| compound | symmetry | system | functional | remark | result |
|---|---|---|---|---|---|
| AlGaCr4 | P4/mmm | - | DFT-r2SCAN | - | permittivity at 633 nm (ε1) 12; permittivity at 633 nm (ε2) 20 |
| Ga4Ru2NiY | R-3m | - | DFT-r2SCAN | - | formation energy -0.46 eV/atom |
| InMnBa2Se5 | Cmc2_1 | - | r2SCAN+rVV10 | - | mean Bader basin volume (Ba) 26.5 Å³; mean Bader basin volume (Mn) 13.8 Å³; mean Bader basin volume (In) 17.8 Å³; mean Bader basin volume (Se) 34.1 Å³ |
| ZnLa2 | P4/mmm | - | DFT-r2SCAN | metallic, and in good metals electrons carry most of the heat | bulk over shear modulus 1.58; longitudinal sound speed 3.27 km/s; transverse sound speed 1.92 km/s; mean sound speed 2.13 km/s; Debye temperature 203 K; minimum lattice thermal conductivity 0.41 W/(m K) |
| Rb3Cm(PO4)2 | P-3m1 | - | DFT-r2SCAN | - | electrons per atom (filled shells, P 3p) 1.1; band centre from the valence band top (filled shells, P 3p) -5.12 eV; electrons per atom (filled shells, O 2p) 5.0; band centre from the valence band top (filled shells, O 2p) -2.86 eV |
| film of Rh2Sn on GaAs(110) | - | - | r2SCAN with HSE06 band edges | this method failed its lab check | electron barrier 0.69 eV; hole barrier 0.54 eV |
| a-Zn16.7Sn10.7Ge7.2Al5.2O60.2 | - | - | r2SCAN+rVV10 | a learned potential made the glass | harmonic heat capacity (500 K) 0.554 J/(g K); harmonic heat capacity (600 K) 0.574 J/(g K) |
| Ga2Au5Ca | Immm | - | DFT-r2SCAN | - | interband ε2 (3 eV) 6.0; interband ε2 (5 eV) 5.1 |
| alpha-Li2Te2O5 | - | - | r2SCAN+SOC | - | valence spin splitting 0.00 meV; valence spin splitting coefficient α 0.00 eV Å; conduction spin splitting 0.00 meV; conduction spin splitting coefficient α 0.00 eV Å |
| LiBaVF6 | C2 | - | r2SCAN+U | - | electrons per atom (filled shells, Ba 5p) 5.9; band centre from the valence band top (filled shells, Ba 5p) -11.65 eV; electrons per atom (filled shells, V 3d) 2.9; band centre from the valence band top (filled shells, V 3d) -2.35 eV; electrons per atom (filled shells, F 2p) 5.7; band centre from the valence band top (filled shells, F 2p) -4.66 eV |
| Rh3PdCr12 | Fm-3 | - | DFT-r2SCAN | - | volume 12.2 Å³/atom |
| Al7Cu2Pt5 | Cmmm | -2.4% biaxial strain in the (001) plane, other dimensions held | PET-OMat-S (machine-learned potential) | - | energy relative to the unstrained cell 18.07 meV/atom; mean in-plane stress, positive in tension -8.935 GPa |
| BiAgRbBr6 | C2 | - | r2SCAN+rVV10 | - | sizes of spin moments (with spin-orbit coupling, Ag) 0.31 μB |
| Au2SrSi2 | I4/mmm | - | PBEsol+SOC | - | phonon energy below which half of the resistivity at 77 K lies 7.2 meV |
| TiZnInGa | Pmmm | - | DFT-r2SCAN | - | plasma frequency 4.92 eV; rms Fermi velocity 7.29 ×10⁵ m/s; resistivity times mean free path 15.8 ×10⁻¹⁶ Ω m²; lowest plasma frequency 4.68 eV; highest plasma frequency 5.06 eV; resistivity times mean free path along best axis 14.9 ×10⁻¹⁶ Ω m² |
| InAlPAs | Pmm2 | -2.4% biaxial strain in the (010) plane | DFT-HSE06 | - | theoretical band gap 1.64 eV |